Compound & Space group & Functional & Result \\
\hline
HfW3Se4Te4 & No. 25 & rVV10 & volume of the unit cell 300.8 Å³; number of formula units Z 1 \\
ordered VS1.5Te0.5 & No. 156 & PBE+D3(BJ) & volume of the unit cell 108.9 Å³; number of atoms in the cell 6; volume per atom 18.14 Å³ \\
NbTi5Sb2 & No. 115 & DFT (r2SCAN) & volume of the unit cell (8 atoms) 142.2 Å³; volume per atom 17.77 Å³ \\
Ca2RhGeSn & No. 12 & PET-MAD-S 1.6 (machine-learned potential) & volume of the unit cell (20 atoms) 472.4 Å³; volume per atom 23.62 Å³ \\
CrNaF3 perovskite & No. 2 & DFT (r2SCAN) & volume of the unit cell 254.2 Å³; number of atoms in the cell 20 \\
colquiriite AlCaLiF6 & - & vdW-DF3-opt2 & volume of the unit cell (18 atoms) 209.5 Å³ \\
Hf2InTe4 & P2/m & DFT-PBEsol & volume of the unit cell 222.3 Å³; number of formula units Z 1 \\
ordered Hf0.6Ti0.4O2 & No. 166 & PET-OMat-S (machine-learned potential) & volume of the unit cell (hexagonal axes) 464.2 Å³; number of atoms in the cell 45; volume per atom 10.31 Å³ \\
Fe3Co3Pt2 & P-6m2 & DFT (r2SCAN) & volume of the unit cell (8 atoms) 101.0 Å³ \\
Tl2Pd3SeS & No. 160 & BEEF-vdW & volume of the unit cell (hexagonal axes, 21 atoms) 467.2 Å³; volume per atom 22.25 Å³ \\
Pb8CdAu & No. 21 & PET-OMat-S (machine-learned potential) & volume of the unit cell (20 atoms) 618.4 Å³ \\
Ta2NbP3 & Amm2 & r2SCAN+rVV10+SOC & volume of the unit cell (12 atoms) 189.0 Å³ \\
InNaH4 & No. 63 & r2SCAN+D3(BJ) & volume of the unit cell (Z = 4) 345.4 Å³ \\
RbO & No. 71 & DFT (r2SCAN) & volume of the unit cell 177.5 Å³; number of atoms in the cell 8 \\
LuGa2 & Imma & DFT (r2SCAN) & volume of the unit cell (12 atoms) 227.4 Å³ \\
NiAgSn & I4/mmm & HSE12s & volume of the unit cell (Z = 4) 210.8 Å³; volume per atom 17.57 Å³ \\
Bi3MnSe6 & P21/m & r2SCAN+rVV10 & volume of the unit cell (20 atoms) 545.8 Å³ \\
MgZn3Se4 & I-42m & DFT (r2SCAN) & volume of the unit cell 377.6 Å³; number of formula units Z 2 \\
Heusler SnPd2Hf & - & TPSS & volume of the unit cell (Z = 4) 281.8 Å³ \\
AgCsBr2 & No. 63 & HSEsol & volume of the unit cell 525.8 Å³; number of formula units Z 4 \\
rocksalt SrPo & - & rSCAN & volume of the unit cell (8 atoms) 323.2 Å³ \\
Cd3Hg2Au4 & No. 139 & DFT (r2SCAN) & volume of the unit cell (18 atoms) 355.0 Å³; volume per atom 19.72 Å³ \\
V5Nb & No. 164 & DFT (r2SCAN) & volume of the unit cell 84.62 Å³; number of formula units Z 1 \\
AlNa2BO4 & No. 82 & SevenNet-l3i5 (machine-learned potential) & volume of the unit cell (Z = 2) 170.3 Å³ \\